{"compound": "ScBi", "space_group": "P63/mmc", "method": "r2SCAN+rVV10", "states at Fermi level with spin-orbit coupling [per eV per atom]": 0.21}